Calculated properties

- ordered Sr2Cd0.5Zn0.5 (P4/mmm, #123): DFT (r2SCAN) real part of the dielectric constant at a wavelength of 633 nm -10, imaginary permittivity ε″ at 633 nm 6.8
- rock salt TbSe: DFT (r2SCAN) real part of the dielectric constant at a wavelength of 633 nm -5.9, imaginary permittivity ε″ at 633 nm 1.9